Computed values

* Co$_{3}$OF$_{5}$ [No. 38]: r2SCAN+U shifted to the HSE06 gap index of refraction along a at a wavelength of 589 nm 1.78, RI at 589 nm (along b) 1.63, c-axis refractive index at 589 nm 2.26
* Ba2ZnSb2 [Cmc21], at 300 K: r2SCAN+rVV10 a-axis κ$_{ph}$ within one 100 nm crystallite 0.93 W/mK, b-axis lattice thermal conductivity of a single 100 nm grain 0.44 W/mK, single-grain lattice thermal conductivity κ$_{l}$ (c axis, 100 nm grain) 0.65 W/mK
* Al$_{4}$As$_{3}$Bi [No. 215], on the lattice of Ga4As3Bi: r²SCAN mean nearest-neighbour distance 2.511 Å, average Al-site bond length (4 nearest neighbors) 2.530 Å
* Y$_{2}$ZnPtO$_{6}$ [No. 14]: r²SCAN C$_{11}$ 255 GPa, C$_{12}$ 156 GPa, C$_{13}$ 129 GPa, C$_{22}$ 308 GPa, C$_{23}$ 164 GPa, C$_{33}$ 238 GPa
* Cu$_{2}$Cr$_{3}$TiS$_{8}$ [No. 166]: r²SCAN magnetic moment per atom 0.58 Bohr magnetons per atom
* C$_{2}$H$_{6}$Hg [No. 14], at 2 GPa: r2SCAN+D3(BJ) (remark: doubtful) directional harmonic mean hole mass ⟨1/m$_{h}$*⟩⁻¹ 1.781 mₑ
* C$_{2}$H$_{8}$ClNOSn [No. 2]: r2SCAN+D3(BJ) density ρ 2.240 g/cm³, mean nearest-neighbour distance 1.368 Å, a-axis lattice constant 5.630 Å, unit cell dimension b 6.815 Å, c 8.796 Å, average Sn-site bond length (2 nearest neighbors) 1.683 Å
* CsMgH3 [R-3m]: HSE calculated E$_{gap}$ 3.67 eV
* Pr3NiGa10 [Pmmm]: r²SCAN resistivity at 300 K with current parallel to a 25 micro-ohm cm, ρ$_{b}$(300 K) 31 micro-ohm cm, resistivity parallel to c at 300 K 95 micro-ohm cm
* Y$_{5}$C$_{2}$Te$_{3}$ [No. 194]: r2SCAN+rVV10 mean atomic volume 23.5 Å3/atom
* YGa$_{6}$ [No. 125], neutral Ga-site vacancy (3-fold site), 28-atom cell, Ga-rich: LDA (remark: doubtful: it includes the strain energy of another functional's geometry) energy of formation 1.15 eV
* Bi2In4O9 [Pbam], (100) surface: r²SCAN E$_{surf}$ 0.66 J/m2
* Y$_{2}$Cu$_{2}$O$_{5}$ [No. 62]: r²SCAN modulus of rigidity 52.5 GPa, Young's modulus 137 GPa, Poisson's ratio 0.31, density ρ 5.17 g/cm³, bulk modulus of elasticity 114 GPa, elastic anisotropy (universal index) 0.34
* BaHo2NiO5 [Immm]: r2SCAN+U valence-band separation E$_{v1}$ − E$_{v2}$ within the VBM spin channel 0.36 eV
* HfPdPtIn [No. 216]: r²SCAN free-carrier plasma energy without interband screening 4.92 eV, ħω of the lowest plasmon 13.01 eV, −ε$_{1}$/ε$_{2}$ at 633 nm 0.38, fraction of incident sunlight absorbed by an opaque specimen 43 %, fraction of daylight transmitted by a 10-nm-thick film 48 %, mean imaginary part of the interband dielectric function from 800 to 2500 nm 35
* Al$_{0.1875}$Ga$_{0.8125}$N/Al$_{0.75}$Ga$_{0.25}$N heterostructure on a (0001) GaN substrate: HSE06 with spin–orbit coupling conduction band offset of Al$_{0.75}$Ga$_{0.25}$N with respect to Al$_{0.1875}$Ga$_{0.8125}$N 0.694 eV, calculated bandgap of Al$_{0.1875}$Ga$_{0.8125}$N 3.572 eV, calculated bandgap of Al$_{0.75}$Ga$_{0.25}$N 4.544 eV